compound; space group; functional; result
tetragonal EuRu2Si2; I4/mmm; DFT-r2SCAN; "average Eu Bader charge 1.43 e; average Ru Bader charge -1.01 e; average Si Bader charge 0.30 e"
tetragonal Hf4VIn3; P4/mmm; DFT-r2SCAN; "average Hf Bader charge 0.67 e; average V Bader charge -0.24 e; average In Bader charge -0.81 e"
MnIrPt6; C2/m; DFT-r2SCAN; "average Mn Bader charge 1.11 e; average Ir Bader charge 0.16 e; average Pt Bader charge -0.21 e"
monoclinic ErYO2Te; P21/m; DFT-r2SCAN; "average Er Bader charge 2.08 e; average Y Bader charge 2.13 e; average O Bader charge -1.43 e; average Te Bader charge -1.36 e"
Mg2In5Bi5; C2/m; r²SCAN+rVV10; "average Mg Bader charge 1.46 e; average In Bader charge 0.20 e; average Bi Bader charge -0.79 e"
orthorhombic LaRhGe2; Cmcm; DFT-r2SCAN; "average La Bader charge 1.56 e; average Rh Bader charge -0.92 e; average Ge Bader charge -0.32 e"
cubic LiAu3TiTe4; P-43m; r²SCAN+rVV10; "average Li Bader charge 0.89 e; average Au Bader charge -0.37 e; average Ti Bader charge 1.49 e; average Te Bader charge -0.32 e"
rhombohedral TiTaC2; R-3m; DFT-r2SCAN; "average Ti Bader charge 1.79 e; average Ta Bader charge 2.04 e; average C Bader charge -1.92 e"
hexagonal Ti5Te; P-62m; DFT-r2SCAN; "average Ti Bader charge 0.32 e; average Te Bader charge -1.59 e"
orthorhombic Sr2Zn5Ga; Cmcm; DFT-r2SCAN; "average Sr Bader charge 1.34 e; average Zn Bader charge -0.37 e; average Ga Bader charge -0.83 e"
monoclinic CdGeI4; C2/m; r²SCAN+rVV10; "average Cd Bader charge 0.90 e; average Ge Bader charge 0.75 e; average I Bader charge -0.41 e"
Hf4InSnB2; P-6m2; DFT-r2SCAN; "average Hf Bader charge 1.58 e; average In Bader charge -0.90 e; average Sn Bader charge -0.95 e; average B Bader charge -2.22 e"
orthorhombic PtZn2; Pnma; DFT-r2SCAN; "average Pt Bader charge -0.96 e; average Zn Bader charge 0.48 e"
SrCuAgSb2; I-4m2; r²SCAN+rVV10; "average Sr Bader charge 1.44 e; average Cu Bader charge 0.00 e; average Ag Bader charge -0.22 e; average Sb Bader charge -0.61 e"
tetragonal LiAlBr4; I-4; r²SCAN+rVV10; "average Li Bader charge 0.90 e; average Al Bader charge 2.36 e; average Br Bader charge -0.81 e"
hexagonal Ba3YbRuIrO9; P63mc; DFT-r2SCAN; "average Ba Bader charge 1.61 e; average Yb Bader charge 2.08 e; average Ru Bader charge 1.97 e; average Ir Bader charge 1.76 e; average O Bader charge -1.18 e"
orthorhombic NiZrTe2; Cmce; r²SCAN+rVV10; "average Ni Bader charge -0.32 e; average Zr Bader charge 1.58 e; average Te Bader charge -0.63 e"
BaAu4Ge2; C2/m; DFT-r2SCAN; "average Ba Bader charge 1.38 e; average Au Bader charge -0.45 e; average Ge Bader charge 0.20 e"
Y6GaTe3S2; C2/m; r²SCAN+rVV10; "average Y Bader charge 1.68 e; average Ga Bader charge -2.30 e; average Te Bader charge -1.45 e; average S Bader charge -1.70 e"
tetragonal YRhBi2; P4/nmm; r²SCAN+rVV10; "average Y Bader charge 1.67 e; average Rh Bader charge -0.85 e; average Bi Bader charge -0.41 e"
HfTiZnIn; P4mm; DFT-r2SCAN; "average Hf Bader charge 0.87 e; average Ti Bader charge 0.99 e; average Zn Bader charge -1.05 e; average In Bader charge -0.81 e"
orthorhombic Ca3Cu2In9; Immm; DFT-r2SCAN; "average Ca Bader charge 1.36 e; average Cu Bader charge -0.37 e; average In Bader charge -0.37 e"
Ba8IrAu2; C2/m; r²SCAN+rVV10; "average Ba Bader charge 0.64 e; average Ir Bader charge -2.05 e; average Au Bader charge -1.54 e"
tetragonal LaPt2Al4Si; P4/nmm; DFT-r2SCAN; "average La Bader charge 1.58 e; average Pt Bader charge -3.64 e; average Al Bader charge 1.84 e; average Si Bader charge -1.66 e"
tetragonal Nb3Al2; P4/mbm; DFT-r2SCAN; average Nb Bader charge 0.24 e
monoclinic Ba2CaMoO6; C2/m; DFT-r2SCAN; "average Ba Bader charge 1.60 e; average Ca Bader charge 1.57 e; average Mo Bader charge 2.88 e; average O Bader charge -1.27 e"
hexagonal Sc3RuAl3Ge2; P-62m; DFT-r2SCAN; "average Sc Bader charge 1.54 e; average Ru Bader charge -4.07 e; average Al Bader charge 1.41 e; average Ge Bader charge -2.39 e"
monoclinic V2(PO4)3; P21/c; r²SCAN+U; "average V Bader charge 2.44 e; average P Bader charge 3.91 e; average O Bader charge -1.38 e"
triclinic C16H12N2O3; P-1; r²SCAN+rVV10; "average C Bader charge 0.30 e; average H Bader charge 0.11 e; average O Bader charge -1.19 e; average N Bader charge -1.31 e"
trigonal La2Au2SnGe; P3m1; DFT-r2SCAN; "average La Bader charge 1.62 e; average Au Bader charge -1.12 e; average Sn Bader charge -0.38 e; average Ge Bader charge -0.62 e"
tetragonal Ba4MgIn3; P4/mmm; DFT-r2SCAN; "average Ba Bader charge 1.09 e; average Mg Bader charge -0.49 e; average In Bader charge -1.28 e"
cubic In2Ir2O7; Fd-3m; DFT-r2SCAN; "average In Bader charge 1.94 e; average Ir Bader charge 1.85 e; average O Bader charge -1.08 e"